First-principles data

At the DFT-HSE06 level, CsMnBiCl6 (space group P312) shows a net moment per formula unit of 5.00 μB.